Computed values

When CeCm₄O₁₀ (space group I4/mmm, no. 139) is calculated with DFT (r2SCAN), the formation energy with spin-orbit coupling is -3.203 eV/atom and the states at Fermi level with spin-orbit coupling is 0.48 per eV per atom.